Task: estimate the r²SCAN result for KHf2TiN4 [R3m].
Answer: unit cell volume (hexagonal axes, 24 atoms) 302.4 Å³ and volume per atom 12.60 Å³

Task: estimate the SevenNet-l3i5 (machine-learned potential) result for Mg4ZnS5 [R3m].
Answer: cell volume V (hexagonal axes) 676.3 Å³ and number of formula units Z 3

Q: What does PET-OMat-S (machine-learned potential) give for rhombohedral V3Mo3Sb2 [R32, No. 155]?
A: The conventional cell volume (hexagonal axes) is 379.2 Å³, the number of atoms in the cell is 24 and the volume per atom is 15.80 Å³.

Q: What does PBE give for InGa2AlO6 [Cm]?
A: The unit-cell volume is 234.2 Å³ and the number of atoms in the cell is 20.

Q: What does PW91 give for Ta2InC [P63/mmc]?
A: The unit-cell volume is 126.8 Å³ and the number of atoms in the cell is 8.

Task: estimate the r²SCAN result for tetragonal SrTiCu [P4/nmm, No. 129].
Answer: unit cell volume 157.1 Å³, number of formula units Z 2 and volume per atom 26.18 Å³

Q: What does MACE-MPA-0 (machine-learned potential) give for orthorhombic Ti5Pb [Cmmm, No. 65] (remark: doubtful: it relaxed to a cell whose proportions differ from the given one's by over 8%)?
A: The volume of the unit cell is 220.0 Å³ and the number of formula units Z is 2.

Q: What does HSE06 give for tetragonal Rh3As2 [P-4m2, No. 115]?
A: The cell volume is 75.57 Å³ and the number of atoms in the cell is 5.